VWSi2 in No. 47 by SCAN => unit cell volume 53.59 Å³, number of atoms in the cell 4, volume per atom 13.40 Å³
InAs by PBE+D3 => unit cell volume (Z = 4) 233.9 Å³
B5P3AsSb in No. 160 by hybrid DFT (HSE06) => unit cell volume (hexagonal axes, Z = 3) 395.6 Å³
ScGaS3 in No. 161 by DFT-PBE => unit cell volume (hexagonal axes) 611.8 Å³, number of atoms in the cell 30
NaSO4 in P-1 by hybrid DFT (HSE06) => unit cell volume 156.7 Å³, number of atoms in the cell 12
BaSb2O4 in No. 12 by r²SCAN+rVV10 => unit cell volume (28 atoms) 579.9 Å³
B6NP4As in P3m1 by DFT-PBEsol => unit cell volume 131.9 Å³, number of formula units Z 1
Ir2Nb4N3 in No. 160 by DFT (r2SCAN) => unit cell volume (hexagonal axes) 335.3 Å³, number of formula units Z 3
Ga2NAs in P3m1 by DFT-PBEsol => unit cell volume 66.62 Å³, number of formula units Z 1
C4H8N3O4P in P1 by SevenNet-0+D3(BJ) (machine-learned potential) => unit cell volume 192.2 Å³, number of atoms in the cell 20
Ba2Mg4Te5S in No. 5 by DFT-PBEsol => unit cell volume (24 atoms) 731.8 Å³
NaSnS2 in No. 166 by DFT (r2SCAN) => unit cell volume (hexagonal axes, Z = 3) 263.9 Å³
Ca3MgGe6 in No. 6 by DFT-PBEsol => unit cell volume (Z = 1) 261.3 Å³
K2CrVCl6 in No. 87 by r²SCAN+U => unit cell volume 485.8 Å³, number of formula units Z 2
AgCuO2 in No. 47 by vdW-DF-C09 => unit cell volume (Z = 1) 50.77 Å³, volume per atom 12.69 Å³
Zr2TiVTe8 in No. 12 by rev-vdW-DF2 => unit cell volume 663.1 Å³, number of formula units Z 2
HoAu3 in No. 59 by PBE+D3 => unit cell volume 153.1 Å³, number of formula units Z 2
Pt2AuS2Cl2 in No. 12 by r²SCAN+D4 => unit cell volume (Z = 4) 634.2 Å³
Ga2Al2PNSb2 in No. 3 by MACE-MPA-0 (machine-learned potential) => unit cell volume 172.4 Å³, number of atoms in the cell 8
CoPd2 in Immm by DFT-PBEsol => unit cell volume 80.18 Å³, number of formula units Z 2
VMo2Cr in No. 216 by DFT (r2SCAN) => unit cell volume 228.0 Å³, number of atoms in the cell 16
ordered Si0.5Ge2.5N4 in No. 9 by DFT (r2SCAN) => unit cell volume (56 atoms) 673.2 Å³
ZrB12 in No. 225 by DFT (LDA) => unit cell volume 390.5 Å³, number of formula units Z 4, volume per atom 7.510 Å³
AgSn in No. 156 by DFT-PBEsol => unit cell volume (Z = 2) 85.38 Å³